Calculated properties

- trigonal YMg2N2 (space group P-3m1, #164): vdW-DF-cx unit-cell volume (Z = 1) 65.25 Å³, volume per atom 13.05 Å³
- RbLi4F5 (space group Cmmm): r2SCAN0 unit cell volume (20 atoms) 215.8 Å³
- triclinic Pb4SiS5 (space group P1, #1): r2SCAN meta-GGA volume of the unit cell 274.6 Å³, number of atoms in the cell 10
- rhombohedral Cd2Zn3S2Se3 (space group R3m, #160): HSE06 hybrid DFT unit cell volume (hexagonal axes) 721.8 Å³, number of formula units Z 3, volume per atom 24.06 Å³
- orthorhombic B4P2AsSb (space group Pmm2, #25): r2SCAN meta-GGA cell volume V 108.9 Å³, number of atoms in the cell 8, volume per atom 13.61 Å³
- monoclinic AgCu4 (space group C2/m, #12): DFT (PBEsol) unit cell volume 124.8 Å³, number of formula units Z 2
- tetragonal CsNaPdH2 (space group I4mm, #107): DFT-LDA unit cell volume 201.5 Å³, number of atoms in the cell 10, volume per atom 20.15 Å³
- cubic perovskite CsMgCl3: SevenNet-0 (machine-learned potential) cell volume 135.9 Å³, number of formula units Z 1, volume per atom 27.19 Å³